| Compound | Space group | System | Functional | Remark | Result |
|---|---|---|---|---|---|
| Li6UO6 | R-3m | electrons | r2SCAN + SOC | The undoped crystal's own electrons and holes change the coefficient by 10 μV/K or more up to 10¹⁸ per cm³ at 900 K, and the second set's often at heavier doping and lower temperature too. Those values hang on the gap, and on giving electrons and holes the same relaxation time. r2SCAN usually makes a gap too narrow. HSE06 gives these bands a gap of 3.70 eV; The electrons are so heavy that they may hop rather than move in bands, which the calculation assumes | Seebeck coefficient S at T = 900 K and doping concentration 1e+18 cm⁻³ -810 uV/K; Seebeck coefficient S at T = 900 K and doping concentration 1e+19 cm⁻³ -617 uV/K; Seebeck coefficient S at T = 900 K and doping concentration 1e+20 cm⁻³ -418 uV/K; Seebeck coefficient S at T = 900 K and doping concentration 1e+21 cm⁻³ -214 uV/K |
| Zr<sub>3</sub>Pd<sub>4</sub>As<sub>4</sub> | Pm, monoclinic | mobile electrons | HSE06 + SOC | - | Seebeck coefficient S at T = 900 K and doping concentration 1e+18 cm⁻³ -3 uV/K; Seebeck coefficient S at T = 900 K and doping concentration 1e+19 cm⁻³ -3 uV/K; Seebeck coefficient S at T = 900 K and doping concentration 1e+20 cm⁻³ -7 uV/K; Seebeck coefficient S at T = 900 K and doping concentration 1e+21 cm⁻³ -28 uV/K |
| CaCuN | P4<sub>2</sub>/mmc, tetragonal | p-type conduction | r2SCAN + SOC | The undoped crystal's own electrons and holes change the coefficient by 10 μV/K or more up to 10¹⁹ per cm³ at 600 K and up to 10²⁰ at 900 K, and the second set's often at heavier doping and lower temperature too. Those values, of which some even have their sign reversed, hang on the gap, and on giving electrons and holes the same relaxation time. r2SCAN usually makes a gap too narrow. HSE06 gives these bands a gap of 1.36 eV | Seebeck coefficient S at T = 900 K and doping concentration 1e+18 cm⁻³ -179 uV/K; Seebeck coefficient S at T = 900 K and doping concentration 1e+19 cm⁻³ -125 uV/K; Seebeck coefficient S at T = 900 K and doping concentration 1e+20 cm⁻³ 311 uV/K; Seebeck coefficient S at T = 900 K and doping concentration 1e+21 cm⁻³ 266 uV/K |
| Cu<sub>2</sub>Al<sub>2</sub>SeS<sub>3</sub> | C2, monoclinic | p-type conduction | HSE06 + SOC | - | Seebeck coefficient S at T = 900 K and doping concentration 1e+18 cm⁻³ 770 uV/K; Seebeck coefficient S at T = 900 K and doping concentration 1e+19 cm⁻³ 572 uV/K; Seebeck coefficient S at T = 900 K and doping concentration 1e+20 cm⁻³ 378 uV/K; Seebeck coefficient S at T = 900 K and doping concentration 1e+21 cm⁻³ 204 uV/K |
| MgCd<sub>3</sub>Se<sub>4</sub> | P-43m, cubic | mobile electrons | HSE06 + SOC | - | Seebeck coefficient S at T = 900 K and doping concentration 1e+18 cm⁻³ -394 uV/K; Seebeck coefficient S at T = 900 K and doping concentration 1e+19 cm⁻³ -205 uV/K; Seebeck coefficient S at T = 900 K and doping concentration 1e+20 cm⁻³ -71 uV/K |
| La<sub>3</sub>ScO<sub>6</sub> | R-3, rhombohedral | p-type conduction | HSE06 + SOC | The holes are so heavy that they may hop rather than move in bands, which the calculation assumes | Seebeck coefficient S at T = 900 K and doping concentration 1e+18 cm⁻³ 863 uV/K; Seebeck coefficient S at T = 900 K and doping concentration 1e+19 cm⁻³ 664 uV/K; Seebeck coefficient S at T = 900 K and doping concentration 1e+20 cm⁻³ 466 uV/K; Seebeck coefficient S at T = 900 K and doping concentration 1e+21 cm⁻³ 268 uV/K |
| Ba<sub>2</sub>CaC<sub>6</sub>O<sub>6</sub>N<sub>6</sub> | R-3, rhombohedral | mobile electrons | r2SCAN + SOC | - | Seebeck coefficient S at T = 900 K and doping concentration 1e+18 cm⁻³ -829 uV/K; Seebeck coefficient S at T = 900 K and doping concentration 1e+19 cm⁻³ -630 uV/K; Seebeck coefficient S at T = 900 K and doping concentration 1e+20 cm⁻³ -432 uV/K; Seebeck coefficient S at T = 900 K and doping concentration 1e+21 cm⁻³ -233 uV/K |
| YBO2Se | Cmc21 | electrons | HSE06 + SOC | - | Seebeck coefficient S at T = 900 K and doping concentration 1e+18 cm⁻³ -730 uV/K; Seebeck coefficient S at T = 900 K and doping concentration 1e+19 cm⁻³ -532 uV/K; Seebeck coefficient S at T = 900 K and doping concentration 1e+20 cm⁻³ -335 uV/K; Seebeck coefficient S at T = 900 K and doping concentration 1e+21 cm⁻³ -151 uV/K |
| LiBNH5 | Pbca | holes | HSE06 + SOC | - | Seebeck coefficient S at T = 900 K and doping concentration 1e+18 cm⁻³ 810 uV/K; Seebeck coefficient S at T = 900 K and doping concentration 1e+19 cm⁻³ 612 uV/K; Seebeck coefficient S at T = 900 K and doping concentration 1e+20 cm⁻³ 414 uV/K; Seebeck coefficient S at T = 900 K and doping concentration 1e+21 cm⁻³ 217 uV/K |
| CaSn<sub>2</sub>Se<sub>3</sub> | Immm, orthorhombic | p-type conduction | HSE06 + SOC | - | Seebeck coefficient S at T = 900 K and doping concentration 1e+18 cm⁻³ 373 uV/K; Seebeck coefficient S at T = 900 K and doping concentration 1e+19 cm⁻³ 323 uV/K; Seebeck coefficient S at T = 900 K and doping concentration 1e+20 cm⁻³ 173 uV/K; Seebeck coefficient S at T = 900 K and doping concentration 1e+21 cm⁻³ 97 uV/K |
| LT-TiPtGe | - | p-type conduction | r2SCAN + SOC | The undoped crystal's own electrons and holes change the coefficient by 10 μV/K or more up to 10¹⁹ per cm³ at 900 K, and the second set's often at heavier doping and lower temperature too. Those values hang on the gap, and on giving electrons and holes the same relaxation time | Seebeck coefficient S at T = 900 K and doping concentration 1e+18 cm⁻³ 264 uV/K; Seebeck coefficient S at T = 900 K and doping concentration 1e+19 cm⁻³ 530 uV/K; Seebeck coefficient S at T = 900 K and doping concentration 1e+20 cm⁻³ 350 uV/K; Seebeck coefficient S at T = 900 K and doping concentration 1e+21 cm⁻³ 172 uV/K |
| C<sub>18</sub>H<sub>6</sub>Mg<sub>3</sub>O<sub>12</sub> | R-3, rhombohedral | p-type conduction | r2SCAN + SOC | The holes are so heavy that they may hop rather than move in bands, which the calculation assumes | Seebeck coefficient S at T = 900 K and doping concentration 1e+18 cm⁻³ 896 uV/K; Seebeck coefficient S at T = 900 K and doping concentration 1e+19 cm⁻³ 698 uV/K; Seebeck coefficient S at T = 900 K and doping concentration 1e+20 cm⁻³ 500 uV/K; Seebeck coefficient S at T = 900 K and doping concentration 1e+21 cm⁻³ 304 uV/K |
| Ba4AgAuO6 | Cmcm | electrons | r2SCAN + SOC | - | Seebeck coefficient S at T = 900 K and doping concentration 1e+18 cm⁻³ -748 uV/K; Seebeck coefficient S at T = 900 K and doping concentration 1e+19 cm⁻³ -550 uV/K; Seebeck coefficient S at T = 900 K and doping concentration 1e+20 cm⁻³ -352 uV/K; Seebeck coefficient S at T = 900 K and doping concentration 1e+21 cm⁻³ -152 uV/K |
| ScV<sub>3</sub>O<sub>9</sub> | C2/c, monoclinic | mobile electrons | r2SCAN + SOC | - | Seebeck coefficient S at T = 900 K and doping concentration 1e+18 cm⁻³ -738 uV/K; Seebeck coefficient S at T = 900 K and doping concentration 1e+19 cm⁻³ -540 uV/K; Seebeck coefficient S at T = 900 K and doping concentration 1e+20 cm⁻³ -343 uV/K; Seebeck coefficient S at T = 900 K and doping concentration 1e+21 cm⁻³ -159 uV/K |
| HgZnSeS | R3m, rhombohedral | p-type conduction | HSE06 + SOC | - | Seebeck coefficient S at T = 900 K and doping concentration 1e+18 cm⁻³ 688 uV/K; Seebeck coefficient S at T = 900 K and doping concentration 1e+19 cm⁻³ 492 uV/K; Seebeck coefficient S at T = 900 K and doping concentration 1e+20 cm⁻³ 300 uV/K; Seebeck coefficient S at T = 900 K and doping concentration 1e+21 cm⁻³ 137 uV/K |
| Na<sub>3</sub>RhH<sub>6</sub> | Pnma, orthorhombic | mobile electrons | r2SCAN + SOC | - | Seebeck coefficient S at T = 900 K and doping concentration 1e+18 cm⁻³ -652 uV/K; Seebeck coefficient S at T = 900 K and doping concentration 1e+19 cm⁻³ -454 uV/K; Seebeck coefficient S at T = 900 K and doping concentration 1e+20 cm⁻³ -261 uV/K; Seebeck coefficient S at T = 900 K and doping concentration 1e+21 cm⁻³ -94 uV/K |